Computed values

[DFT-r2SCAN] YSc2AlS6 in R3, T = 300 K: 50% quantile of the κL-weighted phonon frequency distribution for a 100 nm grain size = 65 cm^-1, 90% quantile of the κL-weighted phonon frequency distribution for a 100 nm grain size = 190 cm^-1
[r²SCAN+U] Ba2MnZrO6 in Fm-3m, T = 600 K: 50% quantile of the κL-weighted phonon frequency distribution for a 100 nm grain size = 95 cm^-1, 90% quantile of the κL-weighted phonon frequency distribution for a 100 nm grain size = 343 cm^-1
[DFT-r2SCAN] Sr2TiO(PO4)2 in Cc, T = 300 K: 50% quantile of the κL-weighted phonon frequency distribution for a 100 nm grain size = 83 cm^-1, 90% quantile of the κL-weighted phonon frequency distribution for a 100 nm grain size = 619 cm^-1
[DFT-r2SCAN] Mg5Se4S in Immm, T = 300 K: 50% quantile of the κL-weighted phonon frequency distribution for a 100 nm grain size = 86 cm^-1, 90% quantile of the κL-weighted phonon frequency distribution for a 100 nm grain size = 188 cm^-1
[r²SCAN+U] CrSnSbO6 in P42nm, T = 600 K: 50% quantile of the κL-weighted phonon frequency distribution for a 100 nm grain size = 114 cm^-1, 90% quantile of the κL-weighted phonon frequency distribution for a 100 nm grain size = 268 cm^-1
[r²SCAN+rVV10] GeSeS in Pmm2, T = 300 K: 50% quantile of the κL-weighted phonon frequency distribution for a 100 nm grain size = 73 cm^-1, 90% quantile of the κL-weighted phonon frequency distribution for a 100 nm grain size = 141 cm^-1
[DFT-r2SCAN] ScInF6 in R-3, at 300 K: 50% quantile of the κL-weighted phonon frequency distribution for a 100 nm grain size = 66 cm^-1, 90% quantile of the κL-weighted phonon frequency distribution for a 100 nm grain size = 258 cm^-1
[r²SCAN+rVV10] Ge2O3 in R-3, T = 300 K: 50% quantile of the κL-weighted phonon frequency distribution for a 100 nm grain size = 78 cm^-1, 90% quantile of the κL-weighted phonon frequency distribution for a 100 nm grain size = 188 cm^-1
[r²SCAN+rVV10] BaP3 in C2/m, T = 600 K: 50% quantile of the κL-weighted phonon frequency distribution for a 100 nm grain size = 49 cm^-1, 90% quantile of the κL-weighted phonon frequency distribution for a 100 nm grain size = 110 cm^-1
[DFT-r2SCAN] Sr2DyRuO6 in P21/c, T = 300 K: 50% quantile of the κL-weighted phonon frequency distribution for a 100 nm grain size = 70 cm^-1, 90% quantile of the κL-weighted phonon frequency distribution for a 100 nm grain size = 199 cm^-1
[DFT-r2SCAN] Li2TaNbO4 in P-6m2, T = 600 K: 50% quantile of the κL-weighted phonon frequency distribution for a 100 nm grain size = 179 cm^-1, 90% quantile of the κL-weighted phonon frequency distribution for a 100 nm grain size = 307 cm^-1
[DFT-r2SCAN] pyrite-type SnN2, T = 300 K: 50% quantile of the κL-weighted phonon frequency distribution for a 100 nm grain size = 141 cm^-1, 90% quantile of the κL-weighted phonon frequency distribution for a 100 nm grain size = 239 cm^-1
[DFT-r2SCAN] BeGeAsP in Cc, T = 600 K: 50% quantile of the κL-weighted phonon frequency distribution for a 100 nm grain size = 88 cm^-1, 90% quantile of the κL-weighted phonon frequency distribution for a 100 nm grain size = 174 cm^-1
[r²SCAN+U] KVOF3 in Pnma, T = 300 K: 50% quantile of the κL-weighted phonon frequency distribution for a 100 nm grain size = 58 cm^-1, 90% quantile of the κL-weighted phonon frequency distribution for a 100 nm grain size = 401 cm^-1
[DFT-r2SCAN] Sr2ZrSnO6 in P21/c, T = 600 K: 50% quantile of the κL-weighted phonon frequency distribution for a 100 nm grain size = 73 cm^-1, 90% quantile of the κL-weighted phonon frequency distribution for a 100 nm grain size = 342 cm^-1
[r²SCAN+rVV10] MgCr2Te4 in Fd-3m, at 600 K: 50% quantile of the κL-weighted phonon frequency distribution for a 100 nm grain size = 44 cm^-1, 90% quantile of the κL-weighted phonon frequency distribution for a 100 nm grain size = 87 cm^-1
[DFT-r2SCAN] α-CaAlF5 in C2/c, T = 300 K: 50% quantile of the κL-weighted phonon frequency distribution for a 100 nm grain size = 103 cm^-1, 90% quantile of the κL-weighted phonon frequency distribution for a 100 nm grain size = 400 cm^-1
[r²SCAN+U] CaVSi2O6 in C2/c, T = 300 K: 50% quantile of the κL-weighted phonon frequency distribution for a 100 nm grain size = 126 cm^-1, 90% quantile of the κL-weighted phonon frequency distribution for a 100 nm grain size = 315 cm^-1
[DFT-r2SCAN] Ru2Sb3P in Pm, T = 300 K: 50% quantile of the κL-weighted phonon frequency distribution for a 100 nm grain size = 96 cm^-1, 90% quantile of the κL-weighted phonon frequency distribution for a 100 nm grain size = 169 cm^-1
[DFT-r2SCAN] NiCr2S4 in C2/m, T = 300 K: 50% quantile of the κL-weighted phonon frequency distribution for a 100 nm grain size = 90 cm^-1, 90% quantile of the κL-weighted phonon frequency distribution for a 100 nm grain size = 192 cm^-1
[r²SCAN+U] VO2 in C2/c, at 600 K: 50% quantile of the κL-weighted phonon frequency distribution for a 100 nm grain size = 112 cm^-1, 90% quantile of the κL-weighted phonon frequency distribution for a 100 nm grain size = 310 cm^-1
[r²SCAN+rVV10] BaLa2Se4 in I-42d, T = 300 K: 50% quantile of the κL-weighted phonon frequency distribution for a 100 nm grain size = 49 cm^-1, 90% quantile of the κL-weighted phonon frequency distribution for a 100 nm grain size = 131 cm^-1
[DFT-r2SCAN] pyrochlore Cd2Sb2O7, T = 300 K: 50% quantile of the κL-weighted phonon frequency distribution for a 100 nm grain size = 91 cm^-1, 90% quantile of the κL-weighted phonon frequency distribution for a 100 nm grain size = 312 cm^-1
[r²SCAN+U] SrNi2(AsO4)2 in R-3, at 300 K: 50% quantile of the κL-weighted phonon frequency distribution for a 100 nm grain size = 112 cm^-1, 90% quantile of the κL-weighted phonon frequency distribution for a 100 nm grain size = 368 cm^-1
[DFT-r2SCAN] Y6UO12 in R-3, T = 600 K: 50% quantile of the κL-weighted phonon frequency distribution for a 100 nm grain size = 67 cm^-1, 90% quantile of the κL-weighted phonon frequency distribution for a 100 nm grain size = 283 cm^-1
[r²SCAN+U] InCrF6 in R-3, T = 300 K: 50% quantile of the κL-weighted phonon frequency distribution for a 100 nm grain size = 65 cm^-1, 90% quantile of the κL-weighted phonon frequency distribution for a 100 nm grain size = 186 cm^-1
[DFT-r2SCAN] La2SF4 in R-3m, at 300 K: 50% quantile of the κL-weighted phonon frequency distribution for a 100 nm grain size = 77 cm^-1, 90% quantile of the κL-weighted phonon frequency distribution for a 100 nm grain size = 180 cm^-1
[DFT-r2SCAN] Cu3NbTeSe3 in R3m, T = 300 K: 50% quantile of the κL-weighted phonon frequency distribution for a 100 nm grain size = 46 cm^-1, 90% quantile of the κL-weighted phonon frequency distribution for a 100 nm grain size = 79 cm^-1
[r²SCAN+rVV10] USb2O6 in C2/m, T = 600 K: 50% quantile of the κL-weighted phonon frequency distribution for a 100 nm grain size = 68 cm^-1, 90% quantile of the κL-weighted phonon frequency distribution for a 100 nm grain size = 398 cm^-1
[DFT-r2SCAN] Sr3CdIrO6 in R-3c, T = 300 K: 50% quantile of the κL-weighted phonon frequency distribution for a 100 nm grain size = 69 cm^-1, 90% quantile of the κL-weighted phonon frequency distribution for a 100 nm grain size = 197 cm^-1
[DFT-r2SCAN] Bi2TeO6 in P21/c, T = 600 K: 50% quantile of the κL-weighted phonon frequency distribution for a 100 nm grain size = 40 cm^-1, 90% quantile of the κL-weighted phonon frequency distribution for a 100 nm grain size = 261 cm^-1
[DFT-r2SCAN] BaGa4Sb2O12 in I4/m, T = 300 K: 50% quantile of the κL-weighted phonon frequency distribution for a 100 nm grain size = 90 cm^-1, 90% quantile of the κL-weighted phonon frequency distribution for a 100 nm grain size = 229 cm^-1